[r2SCAN+rVV10] tetragonal CaSbTe₂ in P4/mmm: Ca–Te nearest-neighbor distance = 3.15 angstrom, Sb–Te nearest-neighbor distance = 3.15 angstrom
[r²SCAN] Cu4InSb in F-43m: Cu–Cu nearest-neighbor distance = 2.53 angstrom, Cu–In nearest-neighbor distance = 2.97 angstrom, Cu–Sb nearest-neighbor distance = 2.97 angstrom
[r²SCAN] tetragonal Pu₂RuPb in P4/mmm: Pu–Ru nearest-neighbor distance = 2.93 angstrom, Pb–Pb nearest-neighbor distance = 3.32 angstrom
[r²SCAN] monoclinic Na₃CeRh₂Se₆ in C2/m: Rh–Se nearest-neighbor distance = 2.55 angstrom, Na–Se nearest-neighbor distance = 2.82 angstrom, Ce–Se nearest-neighbor distance = 2.91 angstrom
[r2SCAN+U] orthorhombic CrGeO₄ in Cmmm: Ge–O nearest-neighbor distance = 1.88 angstrom, Cr–O nearest-neighbor distance = 1.89 angstrom
[r2SCAN+U] trigonal Ba₃NiRuIrO₉ in P-3m1: Ru–O nearest-neighbor distance = 1.90 angstrom, Ir–O nearest-neighbor distance = 1.94 angstrom, Ni–O nearest-neighbor distance = 2.07 angstrom, Ba–O nearest-neighbor distance = 2.88 angstrom
[r²SCAN] orthorhombic Y₃Rh₄As₄ in Immm: Rh–As nearest-neighbor distance = 2.51 angstrom, Y–As nearest-neighbor distance = 2.90 angstrom
[r²SCAN] monoclinic EuAgP₄O₁₂ in P2₁/c: P–O nearest-neighbor distance = 1.48 angstrom, Eu–O nearest-neighbor distance = 2.37 angstrom, Ag–O nearest-neighbor distance = 2.44 angstrom